Simulation summary

Hf3TaAl2C2 [#164], ordered P-3m1 structure with 17% unlike-atom pairs | PET-OMAD-S (machine-learned potential) | polycrystalline transverse sound velocity: 2.991 km/s | Debye characteristic temperature from elastic data: 394.0 K
InGaV2O8 [#12] | PET-OMAD-S (machine-learned potential) | polycrystalline transverse sound velocity: 3.266 km/s | Debye characteristic temperature from elastic data: 465.7 K